Formula & Symmetry & System & Theory & Remark & Result \\
\hline
orthorhombic barium scandium oxide (Ba2Sc2O5) & No. 55 & at p = 6 GPa & PBEsol & - & volume 14.6 Å³ per atom \\
tetragonal Cu4CdZnSn2S8 & No. 111 & - & r2SCAN shifted to the HSE06 gap & - & theoretical onset above band gap 0.02 eV; onset of direct absorption at 10 per μm 2.13 eV; direct absorption at 589 nm 9.5 per μm; efficiency of an ideal solar cell 0.5 μm thick by direct absorption 32.5 % \\
Bi2Se3 (0001) (R-3m)/ZrGeTe4 (010) (Cmc2_1) stack & - & - & r2SCAN+rVV10 & - & work of separation 0.193 J/m²; shortest distance across 3.36 Å; interface dipole 0.190 eV \\
monoclinic ordered Ba0.3Ca0.7 & No. 12 & - & r2SCAN & - & energy above hull 31 meV/atom; cohesive energy 2.04 eV/atom; density 2.34 g/cm³ \\
Mo2Ag2CuAl3 & P4mm & - & PET-OMat-S (machine-learned potential) & - & elastic constant C44 52.58 GPa; Poisson's ratio (Hill average) 0.339 \\
rhombohedral cesium lanthanum telluride (CsLaTe2) & No. 166 & compare: mixture & RPBE against the same mixture relaxed again & - & energy in RPBE above the mixture of its competing phases -130 meV per atom \\
amorphous Ge16As17Se67 (at.%) & - & - & r2SCAN+rVV10 & a learned potential made the glass; this method failed its lab check; its conductivities tend to be low & Allen-Feldman thermal conductivity (600 K) 0.144 W/(m K) \\
junction between SiGe (71.875% Ge) and SiGe (50% Ge) (substrate: Si(001)) & - & - & HSE06+SOC & - & electron barrier from the first layer into the second -0.0816 eV; hole barrier from the first layer into the second 0.232 eV; theoretical first layer's gap 0.630 eV; theoretical second layer's gap 0.781 eV \\
orthorhombic gallium germanide (Ga5Ge) & No. 65 & - & r2SCAN & - & plasma frequency 10.64 eV; rms Fermi velocity 14.9 ×10⁵ m/s; resistivity times mean free path 6.80 ×10⁻¹⁶ Ω m²; lowest plasma frequency 10.48 eV; highest plasma frequency 10.74 eV; resistivity times mean free path along best axis 6.67 ×10⁻¹⁶ Ω m² \\
CsKFeBr4 & P-1 & - & HSE06 & - & theoretical least direct gap 3.56 eV \\
orthorhombic ordered In0.5Sc0.5N & No. 26 & - & r2SCAN & - & volume 15.0 Å³ per atom \\
orthorhombic intermetallic MgAg4Sn & No. 65 & - & r2SCAN & - & formation energy -0.05 eV per atom \\
hexagonal intermetallic MnNiSn(11-20) surface & No. 194 & 4.3 Å slab & r2SCAN & - & surface energy 1.10 J/m² \\
amorphous O66.67Te33.33 & - & Mo at the Te position (MoTe) & HSE06 & this method missed its lab check; a learned potential made the glass & standard deviation over sites of the vertical level above valence band (charge +2 to +1) 0.16 eV; standard deviation over sites of the vertical level above valence band (charge +1 to +2) 0.29 eV; standard deviation over sites of the vertical level above valence band (charge 0 to +1) 0.23 eV; standard deviation over sites of the vertical level above valence band (charge -1 to 0) 0.11 eV \\
orthorhombic yttrium iron germanide (Y3Fe2Ge7) & No. 65 & - & r2SCAN & - & magnetic moment 0.00 μB per atom \\
orthorhombic lithium copper iodide (LiCu3I4) & No. 62 & - & HSE06+D3 & - & formation energy -0.52 eV per atom \\